Q: What does PBEsol give for Ta2NbC3 (P-62c)?
A: The cell volume V (Z = 2) is 142.9 Å³.

Q: What does r²SCAN give for YNiGa (P-62m)?
A: The cell volume V (Z = 3) is 158.9 Å³.

Q: What does r²SCAN give for Sc2Al2Si3 (R-3m)?
A: The cell volume V (hexagonal axes) is 401.5 Å³, the number of formula units Z is 3 and the volume per atom is 19.12 Å³.

Q: What does r²SCAN give for Hg3S2Te (P3m1)?
A: The cell volume V is 174.2 Å³, the number of atoms in the cell is 6 and the volume per atom is 29.04 Å³.

Q: What does MS2 give for titanium nitride (TiN) (P-6m2)?
A: The cell volume V (Z = 1) is 19.55 Å³ and the volume per atom is 9.775 Å³.

Q: What does PBEsol give for Cd7BeS6Se2 (P3m1)?
A: The cell volume V is 388.2 Å³ and the number of formula units Z is 1.

Q: What does HSE06 give for corundum-type indium(III) oxide (R-3c)?
A: The cell volume V (hexagonal axes) is 380.4 Å³, the number of atoms in the cell is 30 and the volume per atom is 12.68 Å³.

Q: What does r2SCAN+D4 give for TaMoSbTe3 (Pmn21)?
A: The cell volume V is 306.6 Å³ and the number of atoms in the cell is 12.

Q: What does HSEsol give for MgHgCd2S4 (I-42m)?
A: The cell volume V is 385.6 Å³, the number of atoms in the cell is 16 and the volume per atom is 24.10 Å³.

Q: What does rev-vdW-DF2 give for 1T-NiTe2 (P-3m1)?
A: The cell volume V is 67.95 Å³ and the number of atoms in the cell is 3.

Q: What does PBEsol give for Li5ZrNAs2 (P4/mmm)?
A: The cell volume V (9 atoms) is 134.1 Å³.

Task: estimate the r²SCAN result for CdZnSi2As2P2 (P1).
Answer: cell volume V 170.3 Å³ and number of formula units Z 1